DFT results

Calculations on GaMn5Se8 (F-43m, #216) with r2SCAN yield a states at the Fermi level per eV per atom of its element (Mn 3d) of 0.27, a states at the Fermi level per eV per atom of its element (Ga 4s) of 0.018, a states at the Fermi level per eV per atom of its element (Ga 4p) of 0.028 and a states at the Fermi level per eV per atom of its element (Se 4p) of 0.36.
With r2SCAN, we obtain for phase III potassium nitrate a static permittivity of 4. When KNO3 (Pnma) is measured, the static permittivity is 5 (293 K).
Calculations on FInRa2Sb2 (P4_2/mcm, #132) with HSE06 yield a calculated band gap of 1.4 eV.
Calculations on BaLa2Ag2Sn2 (R-3m) with r2SCAN yield a resistivity times mean free path along worst axis of 444 ×10⁻¹⁶ Ω m².